Calculated properties

r²SCAN+rVV10 gives amorphous Ta₀.₄₈Ti₀.₂₆W₀.₂₆O₂.₅ (remark: a learned potential made the glass; this method failed its lab check; its conductivities tend to be low) an Allen-Feldman thermal conductivity at room temperature of 0.652 W/(m·K) and a heat diffusivity at room temperature of 0.307 mm²/s.
r²SCAN + SOC gives Ba5OSe4 (I4) a VB split-off energy of 0.35 eV, a SOC-induced valence-band spin splitting of 0.00 meV and a magnitude of the conduction-band spin splitting of 0.00 meV.
BEEF-vdW predicts that Ba3 Ni1 O4 (R3̄c, no. 167) has a highest spin moment of any atom of 1.267 μB.
GGA-PBEsol gives Ac1 I1 O2 Sr1 (I4mm, no. 107) a bulk modulus of 35 GPa.
SCAN gives SrHfIrAl (F-43m) a harmonic mean of the directional hole effective masses of 0.328 m0.
r²SCAN+rVV10 predicts that As1 In1 Se1 Zn1 (R3m, no. 160) has a mean onsite force constant of the zinc atoms of 82 N/m, a mean onsite force constant of the indium atoms of 154 N/m, a mean onsite force constant of the arsenic atoms of 176 N/m and a mean onsite force constant of the selenium atoms of 110 N/m.
PBEsol+DMFT predicts that Cr1 In1 Te4 (P2/m, no. 10) (-1.5% axial strain in the [010] direction) has a largest long-lived d-shell local moment in the paramagnetic state of 3.016 μB and an instantaneous d-shell moment (maximum over sites) of 3.299 μB.
r²SCAN+rVV10 gives Br1 O1 U1 (R3̄m, no. 166) a total solar absorptance of an opaque surface of 79 %, a T_vis of a 10 nm film of 71 %, a bandwidth of hyperbolic dispersion of 0.00 eV and an average imaginary part of the interband relative permittivity (800–2500 nm) of 4.2.
r²SCAN with HSE06 band edges predicts that a S antisite on the Se site in Cd1 Cu2 Ge1 S2 Se2 (Fmm2, no. 42) (at the allowed chemical potentials that minimize its formation energy) has a formation energy in the 0 charge state with the Fermi level at the valence band maximum of 0.01 eV.
r²SCAN+rVV10 gives Pb1 Se4 Tl2 Zr1 (C2/c, no. 15) a C11 of 72.7 GPa, a C12 of 22.6 GPa, a C13 of 32.8 GPa, a C22 of 81.8 GPa, a C23 of 33.7 GPa and a C33 of 62.4 GPa.
r²SCAN+rVV10 gives InGa3Sb4 (P-43m) (at 300 K) a lattice contribution to the thermal conductivity of 17 W/(m·K), an isotopically pure lattice thermal conductivity of 18 W/(m·K), a κ_lat (grain size 100 nm) of 6.7 W/(m·K), a lattice thermal diffusivity of 13 mm²/s, an isochoric heat capacity Cv of 1.32 MJ/(m³ K) and a heat-capacity-weighted anharmonic linewidth-to-frequency ratio in percent of 0.57.
r²SCAN+rVV10 with HSE06 band edges gives silver(001)/α-silicon nitride-type silicon nitride (0001) a Φ_Bn of 4.00 eV.
r²SCAN predicts that B15 K7 O30 Sr1 Y2 (R32, no. 155) has a K/G of 2.80, a v_l of 5.17 km s⁻¹, a sound velocity v_T (shear mode) of 2.54 km s⁻¹, an average elastic wave velocity v_m of 2.86 km s⁻¹, a Debye temperature θ_D of 354 K and a minimum lattice thermal conductivity of 0.99 W/(m·K).
GGA-PBEsol predicts that Mg6 S2 Se1 Te3 (Cm, no. 8) has a static k value of 8.
r²SCAN predicts that Hf1 Si6 (Cmmm, no. 65) has a theoretical density of 4.44 g/cm^3, an energy relative to competing phases of 356 meV per atom, an atomization energy per atom of 4.80 eV/atom and a DOS at the Fermi level of 0.47 per eV per atom.
r²SCAN+rVV10 with HSE06 band edges predicts that F-43m TiPtSn(110) on P31c Si3N4(10-10) has a valence band step from Si₃N₄ to TiPtSn of 1.61 eV and a conduction band step from Si₃N₄ to TiPtSn of -3.32 eV.